Calculated properties

formula	symmetry	theory	phonon contribution to the electrical resistivity at 300 K [μΩ cm]	electronic mean free path ℓ (300 K, phonon scattering only) [nm]
Fe7Ni8Ga	No. 139	phonons alone in PBEsol, with the spins held in order, at 300 K	4.01	38.5